Calculated properties

According to r²SCAN, PbMgOsO6 (P312) has an electric field gradient Vzz at Pb of -3.29 ×10²¹ V/m², a (Vxx − Vyy)/Vzz at the Pb site of 0.00, an electric field gradient Vzz at Mg of 0.08 ×10²¹ V/m², a (Vxx − Vyy)/Vzz at the Mg site of 0.00 and a Mg quadrupolar coupling constant CQ (absolute value) of 0.389 MHz.

At the r²SCAN level, Ni₈Mg₂YSr (R3m) shows an electric field gradient Vzz at Sr of -0.11 ×10²¹ V/m², a (Vxx − Vyy)/Vzz at the Sr site of 0.00, a Sr quadrupolar coupling constant CQ (absolute value) of 0.841 MHz, a highest pure quadrupole resonance frequency of strontium of 0.140 MHz, an electric field gradient Vzz at Y of -0.15 ×10²¹ V/m² and a (Vxx − Vyy)/Vzz at the Y site of 0.00.

According to r2SCAN+U, maricite-type VMnAgO₄ has an electric field gradient Vzz at V of -2.62 ×10²¹ V/m², a (Vxx − Vyy)/Vzz at the V site of 0.39, a V quadrupolar coupling constant CQ (absolute value) of 3.29 MHz and a highest pure quadrupole resonance frequency of vanadium of 0.695 MHz.

At the r2SCAN+rVV10 level, OsCl₄F₂ (P-1) shows an electric field gradient Vzz at F of 12.7 ×10²¹ V/m² and a (Vxx − Vyy)/Vzz at the F site of 0.10.

According to r²SCAN, Cu₃CoLa₄ (Pmm2) has an electric field gradient Vzz at Co of 5.58 ×10²¹ V/m², a (Vxx − Vyy)/Vzz at the Co site of 0.30, a Co quadrupolar coupling constant CQ (absolute value) of 56.6 MHz and a highest pure quadrupole resonance frequency of cobalt of 12.0 MHz.

At the r2SCAN+rVV10 level, In2Sn3Bi2 (Pnnm) shows an electric field gradient Vzz at In of 6.54 ×10²¹ V/m², a (Vxx − Vyy)/Vzz at the In site of 0.19, an In quadrupolar coupling constant CQ (absolute value) of 122 MHz, a highest pure quadrupole resonance frequency of indium of 20.3 MHz, an electric field gradient Vzz at Bi of -16.3 ×10²¹ V/m² and a (Vxx − Vyy)/Vzz at the Bi site of 0.61.

At the r2SCAN+rVV10 level, AcCsSe₂ (R-3m) shows an electric field gradient Vzz at Cs of -9.20 ×10²¹ V/m², a (Vxx − Vyy)/Vzz at the Cs site of 0.00, a Cs quadrupolar coupling constant CQ (absolute value) of 0.763 MHz, a highest pure quadrupole resonance frequency of cesium of 0.163 MHz, an electric field gradient Vzz at Ac of 11.1 ×10²¹ V/m² and a (Vxx − Vyy)/Vzz at the Ac site of 0.00.

At the r2SCAN+U level, Ba2PuNbO6 (C2/m) shows an electric field gradient Vzz at Ba of -5.28 ×10²¹ V/m², a (Vxx − Vyy)/Vzz at the Ba site of 0.59, a Ba quadrupolar coupling constant CQ (absolute value) of 30.1 MHz, a highest pure quadrupole resonance frequency of barium of 15.9 MHz, an electric field gradient Vzz at Nb of -0.68 ×10²¹ V/m² and a (Vxx − Vyy)/Vzz at the Nb site of 0.32.

According to r2SCAN+rVV10, Ca2La2Sb2N (I4/mmm) has an electric field gradient Vzz at N of 0.34 ×10²¹ V/m², a (Vxx − Vyy)/Vzz at the N site of 0.00, a N quadrupolar coupling constant CQ (absolute value) of 0.168 MHz and a highest pure quadrupole resonance frequency of nitrogen of 0.126 MHz.

According to r²SCAN, AlZnAgF₆ (P-31c) has an electric field gradient Vzz at Ag of -1.73 ×10²¹ V/m², a (Vxx − Vyy)/Vzz at the Ag site of 0.00, an electric field gradient Vzz at Zn of 2.57 ×10²¹ V/m², a (Vxx − Vyy)/Vzz at the Zn site of 0.00, a Zn quadrupolar coupling constant CQ (absolute value) of 7.58 MHz and a highest pure quadrupole resonance frequency of zinc of 2.27 MHz.

At the r²SCAN level, TaLa₂KO₆ (C2/m) shows an electric field gradient Vzz at K of 2.14 ×10²¹ V/m², a (Vxx − Vyy)/Vzz at the K site of 0.59, a K quadrupolar coupling constant CQ (absolute value) of 3.11 MHz, a highest pure quadrupole resonance frequency of potassium of 1.64 MHz, an electric field gradient Vzz at Ta of 22.4 ×10²¹ V/m² and a (Vxx − Vyy)/Vzz at the Ta site of 0.06.

According to r²SCAN, Fe₄NbMg (F-43m) has an electric field gradient Vzz at Mg of 0.00 ×10²¹ V/m², an electric field gradient Vzz at Nb of 0.00 ×10²¹ V/m², an electric field gradient Vzz at Fe of -7.82 ×10²¹ V/m² and a (Vxx − Vyy)/Vzz at the Fe site of 0.00.

At the r2SCAN+rVV10 level, Tl2LaPuS4 (P2/m) shows an electric field gradient Vzz at La of 6.23 ×10²¹ V/m², a (Vxx − Vyy)/Vzz at the La site of 0.21, a La quadrupolar coupling constant CQ (absolute value) of 31.0 MHz and a highest pure quadrupole resonance frequency of lanthanum of 6.62 MHz.

At the r2SCAN+rVV10 level, ZnCdTeSe (P3m1) shows an electric field gradient Vzz at Cd of -1.97 ×10²¹ V/m², a (Vxx − Vyy)/Vzz at the Cd site of 0.00, an electric field gradient Vzz at Zn of -0.37 ×10²¹ V/m², a (Vxx − Vyy)/Vzz at the Zn site of 0.00, a Zn quadrupolar coupling constant CQ (absolute value) of 1.08 MHz and a highest pure quadrupole resonance frequency of zinc of 0.325 MHz.

According to r2SCAN+rVV10, C₃H₈Cl₅N₂NaO₂Os (P-1) has an electric field gradient Vzz at Na of 0.69 ×10²¹ V/m², a (Vxx − Vyy)/Vzz at the Na site of 0.32, a Na quadrupolar coupling constant CQ (absolute value) of 1.73 MHz and a highest pure quadrupole resonance frequency of sodium of 0.879 MHz.

At the r²SCAN level, BiLu₂O₂ (I4/mmm) shows an electric field gradient Vzz at Lu of 15.3 ×10²¹ V/m², a (Vxx − Vyy)/Vzz at the Lu site of 0.00, a Lu quadrupolar coupling constant CQ (absolute value) of 1294 MHz, a highest pure quadrupole resonance frequency of lutetium of 277 MHz, an electric field gradient Vzz at Bi of -82.0 ×10²¹ V/m² and a (Vxx − Vyy)/Vzz at the Bi site of 0.00.

At the r²SCAN level, ZrMnS₃ (P2₁/m) shows an electric field gradient Vzz at Mn of -1.66 ×10²¹ V/m², a (Vxx − Vyy)/Vzz at the Mn site of 0.44, a Mn quadrupolar coupling constant CQ (absolute value) of 13.3 MHz, a highest pure quadrupole resonance frequency of manganese of 3.84 MHz, an electric field gradient Vzz at Zr of 5.15 ×10²¹ V/m² and a (Vxx − Vyy)/Vzz at the Zr site of 0.54.

At the r²SCAN level, TiNiSi-type LaPtSn (Pnma) shows an electric field gradient Vzz at La of 4.42 ×10²¹ V/m², a (Vxx − Vyy)/Vzz at the La site of 0.17, a La quadrupolar coupling constant CQ (absolute value) of 22.0 MHz, a highest pure quadrupole resonance frequency of lanthanum of 4.70 MHz, an electric field gradient Vzz at Sn of 8.71 ×10²¹ V/m² and a (Vxx − Vyy)/Vzz at the Sn site of 0.23.

According to r²SCAN, Co₂La₃Ge₃ (Cmcm) has an electric field gradient Vzz at Co of 3.50 ×10²¹ V/m², a (Vxx − Vyy)/Vzz at the Co site of 0.91, a Co quadrupolar coupling constant CQ (absolute value) of 35.6 MHz and a highest pure quadrupole resonance frequency of cobalt of 6.94 MHz.

According to r²SCAN, Mg(OH)F (magnesium hydroxyfluoride) (Pnma) has an electric field gradient Vzz at F of -3.42 ×10²¹ V/m² and a (Vxx − Vyy)/Vzz at the F site of 0.19.

According to r²SCAN, CuTe (copper monotelluride) (C2/m) has an electric field gradient Vzz at Cu of 1.48 ×10²¹ V/m², a (Vxx − Vyy)/Vzz at the Cu site of 0.53, a Cu quadrupolar coupling constant CQ (absolute value) of 7.89 MHz, a highest pure quadrupole resonance frequency of copper of 4.13 MHz, an electric field gradient Vzz at Te of 31.5 ×10²¹ V/m² and a (Vxx − Vyy)/Vzz at the Te site of 0.40.

According to r²SCAN, Ir₃Sc₂Si (P6₃/mmc) has an electric field gradient Vzz at Sc of 0.40 ×10²¹ V/m², a (Vxx − Vyy)/Vzz at the Sc site of 0.00, a Sc quadrupolar coupling constant CQ (absolute value) of 2.15 MHz, a highest pure quadrupole resonance frequency of scandium of 0.461 MHz, an electric field gradient Vzz at Si of -2.81 ×10²¹ V/m² and a (Vxx − Vyy)/Vzz at the Si site of 0.00.

According to r²SCAN, MgNb2Ir3 (P4/mmm) has an electric field gradient Vzz at Mg of 0.08 ×10²¹ V/m², a (Vxx − Vyy)/Vzz at the Mg site of 0.00, a Mg quadrupolar coupling constant CQ (absolute value) of 0.374 MHz, a highest pure quadrupole resonance frequency of magnesium of 0.112 MHz and a (Vxx − Vyy)/Vzz at the Nb site of 0.00.

According to r²SCAN, Zn₂Ni₃As (R-3m) has an electric field gradient Vzz at Ni of 4.62 ×10²¹ V/m², a (Vxx − Vyy)/Vzz at the Ni site of 0.42, a Ni quadrupolar coupling constant CQ (absolute value) of 18.1 MHz, a highest pure quadrupole resonance frequency of nickel of 9.30 MHz, an electric field gradient Vzz at Zn of -4.39 ×10²¹ V/m² and a (Vxx − Vyy)/Vzz at the Zn site of 0.00.

At the r²SCAN level, La2In3Sn3 (Pmmm) shows an electric field gradient Vzz at La of -1.17 ×10²¹ V/m², a (Vxx − Vyy)/Vzz at the La site of 0.87, a La quadrupolar coupling constant CQ (absolute value) of 5.82 MHz and a highest pure quadrupole resonance frequency of lanthanum of 1.15 MHz.

According to r²SCAN, Au₂RhY₅ (Pbam) has an electric field gradient Vzz at Rh of 20.7 ×10²¹ V/m² and a (Vxx − Vyy)/Vzz at the Rh site of 0.56.

At the r²SCAN level, AlGa₄Mg (P6/mmm) shows an electric field gradient Vzz at Mg of -0.64 ×10²¹ V/m², a (Vxx − Vyy)/Vzz at the Mg site of 0.05, a Mg quadrupolar coupling constant CQ (absolute value) of 3.07 MHz, a highest pure quadrupole resonance frequency of magnesium of 0.922 MHz, an electric field gradient Vzz at Ga of 2.47 ×10²¹ V/m² and a (Vxx − Vyy)/Vzz at the Ga site of 0.12.

According to r²SCAN, V₂CuAg₂BaO₈ (P-1) has an electric field gradient Vzz at Ba of -9.96 ×10²¹ V/m², a (Vxx − Vyy)/Vzz at the Ba site of 0.19, a Ba quadrupolar coupling constant CQ (absolute value) of 56.9 MHz and a highest pure quadrupole resonance frequency of barium of 28.6 MHz.

At the r²SCAN level, Cr₂ZnBaO₈ (R-3) shows an electric field gradient Vzz at Ba of 1.91 ×10²¹ V/m², a (Vxx − Vyy)/Vzz at the Ba site of 0.00, a Ba quadrupolar coupling constant CQ (absolute value) of 10.9 MHz, a highest pure quadrupole resonance frequency of barium of 5.45 MHz, an electric field gradient Vzz at Zn of -0.36 ×10²¹ V/m² and a (Vxx − Vyy)/Vzz at the Zn site of 0.00.

At the r²SCAN level, Ga₃Ir₂RhZr₃ (P-62m) shows an electric field gradient Vzz at Ga of 3.41 ×10²¹ V/m², a (Vxx − Vyy)/Vzz at the Ga site of 0.13, a Ga quadrupolar coupling constant CQ (absolute value) of 14.1 MHz and a highest pure quadrupole resonance frequency of gallium of 7.07 MHz.

According to r²SCAN, Al₃Cu₂NiZr₂Y (Amm2) has an electric field gradient Vzz at Ni of -2.56 ×10²¹ V/m², a (Vxx − Vyy)/Vzz at the Ni site of 0.57, a Ni quadrupolar coupling constant CQ (absolute value) of 10.0 MHz, a highest pure quadrupole resonance frequency of nickel of 5.28 MHz, an electric field gradient Vzz at Cu of -2.10 ×10²¹ V/m² and a (Vxx − Vyy)/Vzz at the Cu site of 0.64.

According to r²SCAN, Al₈Mg₃La (P3m1) has an electric field gradient Vzz at La of -0.15 ×10²¹ V/m², a (Vxx − Vyy)/Vzz at the La site of 0.00, a La quadrupolar coupling constant CQ (absolute value) of 0.765 MHz and a highest pure quadrupole resonance frequency of lanthanum of 0.164 MHz.